Computed values

r2SCAN+rVV10 gives CoC2PO4NH6 (P-1) a shear modulus of 18 GPa and a Young's modulus of 45 GPa.

r²SCAN predicts that Y4MgRu2Zn (R-3m) has a shear modulus of 28.7 GPa, a Young's modulus of 77.2 GPa, a Poisson ratio of 0.35, a density of 6.22 g/cm³, a hydrostatic bulk modulus of 84.5 GPa and a universal anisotropy index of 0.00.

r²SCAN predicts that La2Pt8B (Amm2) has a shear modulus of 61 GPa and a Young's modulus of 164 GPa.

r²SCAN gives Sr2TmRuO6 (P2_1/c) a shear modulus of 78.0 GPa, a Young's modulus of 201 GPa, a Poisson ratio of 0.29, a density of 6.71 g/cm³, a hydrostatic bulk modulus of 157 GPa and a universal anisotropy index of 0.24.

r²SCAN gives La2MgGa (P4/mmm) a shear modulus of 20.6 GPa, a Young's modulus of 53.0 GPa, a Poisson ratio of 0.29, a density of 5.30 g/cm³ and a hydrostatic bulk modulus of 41.0 GPa.

r2SCAN+rVV10 predicts that C4N5S3 (P-1) has a shear modulus of 10.2 GPa, a Young's modulus of 25.5 GPa, a Poisson ratio of 0.24, a density of 2.18 g/cm³, a hydrostatic bulk modulus of 15.1 GPa and a universal anisotropy index of 5.4.

r2SCAN+rVV10 predicts that Sr8Bi4OF2 (I4/mmm) has a shear modulus of 28.3 GPa, a Young's modulus of 69.8 GPa, a Poisson ratio of 0.23, a density of 5.95 g/cm³, a hydrostatic bulk modulus of 43.3 GPa and a universal anisotropy index of 0.27.

r²SCAN gives YAu2Si (Pnma) a shear modulus of 52.0 GPa, a Young's modulus of 136 GPa, a Poisson ratio of 0.31, a density of 11.2 g/cm³, a hydrostatic bulk modulus of 121 GPa and a universal anisotropy index of 0.10.

r²SCAN predicts that Hf2Nb2Ru (I4/mmm) has a shear modulus of 62.9 GPa, a Young's modulus of 167 GPa, a Poisson ratio of 0.33, a density of 11.7 g/cm³, a hydrostatic bulk modulus of 163 GPa and a universal anisotropy index of 0.27.

r²SCAN gives Ti5Al2Sn (I4/mmm) a shear modulus of 69.9 GPa, a Young's modulus of 175 GPa, a Poisson ratio of 0.25, a density of 5.03 g/cm³, a hydrostatic bulk modulus of 116 GPa and a universal anisotropy index of 1.3.

r²SCAN predicts that Er8Os5Cu3 (Pmm2) has a shear modulus of 29 GPa and a Young's modulus of 78 GPa.

r²SCAN predicts that Hf3Zr2Pt2 (C2/m) has a shear modulus of 41.3 GPa, a Young's modulus of 113 GPa, a Poisson ratio of 0.36, a density of 12.5 g/cm³, a hydrostatic bulk modulus of 134 GPa and a universal anisotropy index of 0.05.